Simulation summary

Crystal; Symmetry; Case; Theory; Result
Zn3NaRb2P3; P-62m; -; rev-vdW-DF2; formation energy -0.42 eV per atom
ZrNCl; R-3m; ultrathin sheet, layer count 1; PBE+D3(BJ); cleaving energy 0.28 J m⁻²
InPS4; I-4; -; DFT-PBEsol; bulk modulus 21 GPa
YGa2; P6/mmm; -; r2SCAN+rVV10; "solar absorptance of a flat surface 50 %; −Re(ε)/Im(ε) at a wavelength of 633 nm 0.00; R at 633 nm 49 %; visible light transmittance of a film 10 nm thick 27 %; reflectance difference between polarizations at 633 nm 8 points"
Ag5Au3Sn4O12; P-62m; -; DFT-r2SCAN; "ρ 8.53 g cm⁻³; formation energy with respect to competing phases 65 meV atom⁻¹; D(EF) 0.17 per eV per atom"
FeNi2NaO6; Cmcm; -; DFT-r2SCAN; total magnetic moment per atom 0.10 μB/atom
Be2TeSe; P-4m2; -; GW (G₀W₀@PBE); computed VBM–CBM gap 2.69 eV
TaWSe4; C2/m; sheet, 1 layer; PBE+D3(BJ); cleaving energy 0.60 J m⁻²